Computed values

According to r2SCAN+rVV10, triclinic C16H11Cl3O5 (P-1) has a per-atom electron population of the occupied Cl(3p) states of 5.1 and a Cl 3p-band center vs. VBM (occupied states) of -3.23 eV.
At the HSE06+D3(BJ) level, a sheet of monoclinic SnVSe4 (C2/m) (2 layers thick) shows a net spin moment of 0.2 μ_B/atom.
At the r2SCAN level, LaNiRhGaSb (P4/nmm) shows a per-atom electron population of the occupied La(5d) states of 2.2, an occupied La 5d band center relative to the Fermi level of -2.51 eV, a per-atom electron population of the occupied La(4f) states of 0.2, an occupied La 4f band center relative to the Fermi level of -1.76 eV, a per-atom electron population of the occupied Ni(3d) states of 9.0 and an occupied Ni 3d band center relative to the Fermi level of -1.55 eV.
According to PBEsol, orthorhombic Cd2Mg2SeTe3 (Amm2) (remark: doubtful) has an average high-frequency dielectric constant of 6.822 and a mean long-wavelength refractive index of 2.612.